DFT results

1. BaCaMg2Au4Sn2 (C222): PBEsol+D3(BJ) (remark: doubtful: it includes the strain energy of another functional's geometry) alloy formation enthalpy from the I-4m2 parent compounds BaMgAu2Sn and CaMgAu2Sn 7.698 meV atom⁻¹